First-principles data

| crystal | symmetry | functional | result |
|---|---|---|---|
| CuHg2GaTe2S2 | C2 | SevenNet-0 (machine-learned potential) | cell volume V 439.0 Å³; number of atoms in the cell 16 |
| InAl3P2As2 | Pmm2 | MACE-MPA-0 (machine-learned potential) | cell volume V 186.4 Å³; number of formula units Z 1; volume per atom 23.30 Å³ |
| YLaAl4 | F-43m | SevenNet-0 (machine-learned potential) | volume of the conventional unit cell (Z = 4) 515.1 Å³ |
| Ho6WO12 | R-3 | r2SCAN | unit-cell volume (hexagonal axes, Z = 3) 753.0 Å³; volume per atom 13.21 Å³ |
| hafnium digermanide (HfGe2) | P6_222 | PET-OMAD-S (machine-learned potential) | unit cell volume 155.6 Å³; number of atoms in the cell 9 |
| magnesium indium selenide (MgIn2Se4) | C2/m | r2SCAN+rVV10 | cell volume V 1527 Å³; number of atoms in the cell 56 |
| K3Ag2Cl5 | Imm2 | r2SCAN | volume of the unit cell 540.0 Å³; number of formula units Z 2 |
| CaCu5-type lanthanum pentanickel | - | r2SCAN | volume of the conventional unit cell (Z = 1) 83.94 Å³ |
| NbCu3 | I4/mmm | PET-OMat-S (machine-learned potential) | cell volume (8 atoms) 108.1 Å³ |
| cubic potassium cadmium fluoride | Pm-3m | PBEsol | cell volume V (5 atoms) 85.81 Å³ |
| K5Cl3Br2 | Immm | PBEsol | conventional cell volume 647.4 Å³; number of formula units Z 2 |
| Sr2ZrTiO6 | Pmm2 | MACE-MPA-0 (machine-learned potential) | unit cell volume 138.0 Å³; number of atoms in the cell 10 |
| RbKSrCr2O8 | R3m | HSE06 | volume of the unit cell (hexagonal axes, Z = 3) 617.6 Å³ |
| Ga2Al | P-3m1 | r2SCAN | unit-cell volume (3 atoms) 50.97 Å³ |
| VZn3 | Pm-3m | PBEsol | unit-cell volume 52.99 Å³; number of formula units Z 1; volume per atom 13.25 Å³ |
| C3H6Cl4N3O2P3 | Cmc21 | r2SCAN+rVV10 | volume of the conventional unit cell (Z = 4) 1194 Å³; volume per atom 14.21 Å³ |